Calculated properties

Within PBEsol+DMFT, Ti6CuTe2 in P-62m (on the lattice of Zr6CuTe2) is found to have an electronic specific-heat coefficient γ of 21.996 mJ/(mol K²). tetragonal Ni<sub>2</sub>ZrP<sub>2</sub> in I4/mmm, #139 was studied in PBEsol+DMFT, where its electronic specific-heat coefficient γ equals 4.300 mJ/(mol K²). tetragonal FeMn<sub>3</sub> in I4/mmm, #139 was studied in PBEsol+DMFT, where its electronic specific-heat coefficient γ equals 28.204 mJ/(mol K²). rhombohedral NiMn<sub>6</sub>Fe<sub>2</sub>Sc<sub>3</sub> in R-3m, #166 was studied in PBEsol+DMFT, where its electronic specific-heat coefficient γ equals 86.05 mJ/(mol K²). Within PBEsol+DMFT, hexagonal SnAuTi<sub>4</sub>C<sub>2</sub> in P-6m2, #187 is found to have an electronic specific-heat coefficient γ of 16.768 mJ/(mol K²). MoWGe2Si2 in Cmmm was studied in PBEsol+DMFT, where its electronic specific-heat coefficient γ equals 1.272 mJ/(mol K²). orthorhombic Rh<sub>2</sub>Ta (001) in Cmcm, #63 (7.8 Å thick layer) was studied in PBEsol+DMFT, where its electronic specific-heat coefficient γ equals 5.103 mJ/(mol K²). Within PBEsol+DMFT, tetragonal Al<sub>2</sub>Ir<sub>3</sub>Mo (101) in P4/mmm, #123 (13.8 Å thick layer) is found to have an electronic specific-heat coefficient γ of 6.276 mJ/(mol K²).